DFT results

formula, symmetry, functional, result
PdSiTe4, C2/m, r²SCAN+rVV10, elastic constant (C46) -7.8 GPa
ordered PtSb0.5As0.5, "P3m1, #156", DFT-r2SCAN, elastic constant (C11) 164 GPa; elastic constant (C12) 109 GPa; elastic constant (C13) 87.6 GPa; elastic constant (C33) 140 GPa; elastic constant (C44) 25.7 GPa; elastic constant (C14) -13.7 GPa
Fe2NiCu, "Pmmm, #47", DFT-r2SCAN, elastic constant (C44) 110 GPa; elastic constant (C55) 25.7 GPa; elastic constant (C66) 115 GPa
Ni3MoO4(TeO3)2, P212121, r²SCAN+U, elastic constant (C11) 144 GPa; elastic constant (C12) 32.1 GPa; elastic constant (C13) 32.5 GPa; elastic constant (C22) 98.2 GPa; elastic constant (C23) 26.5 GPa; elastic constant (C33) 78.0 GPa
FeIr2Ge4, "C2/m, #12", DFT-r2SCAN, elastic constant (C11) 168 GPa; elastic constant (C12) 76.7 GPa; elastic constant (C13) 43.6 GPa; elastic constant (C22) 148 GPa; elastic constant (C23) 85.5 GPa; elastic constant (C33) 215 GPa
Y4PdPt5, "C2/m, #12", DFT-r2SCAN, elastic constant (C46) -2.0 GPa
MnPdPtO6, "P-31c, #163", DFT-r2SCAN, elastic constant (C11) 422 GPa; elastic constant (C12) 165 GPa; elastic constant (C13) 170 GPa; elastic constant (C33) 247 GPa; elastic constant (C44) 162 GPa; elastic constant (C15) -41.7 GPa
RuTeSe, "P213, #198", DFT-r2SCAN, elastic constant (C11) 288 GPa; elastic constant (C12) 52.0 GPa; elastic constant (C44) 75.6 GPa
FePd6, C2/m, DFT-r2SCAN, elastic constant (C11) 271 GPa; elastic constant (C12) 161 GPa; elastic constant (C13) 124 GPa; elastic constant (C22) 226 GPa; elastic constant (C23) 167 GPa; elastic constant (C33) 267 GPa
Ag2PdGaF6, "P-1, #2", DFT-r2SCAN, elastic constant (C44) 18.3 GPa; elastic constant (C55) 30.3 GPa; elastic constant (C66) 32.9 GPa; elastic constant (C14) -6.2 GPa; elastic constant (C15) -17.4 GPa; elastic constant (C16) 2.3 GPa
FeCoPd4, "C2/m, #12", DFT-r2SCAN, elastic constant (C44) 59.2 GPa; elastic constant (C55) 67.2 GPa; elastic constant (C66) 76.0 GPa; elastic constant (C15) 27.0 GPa; elastic constant (C25) -40.6 GPa; elastic constant (C35) 7.4 GPa
Hf4GeN2, "Cmcm, #63", DFT-r2SCAN, elastic constant (C44) 65.3 GPa; elastic constant (C55) 131 GPa; elastic constant (C66) 149 GPa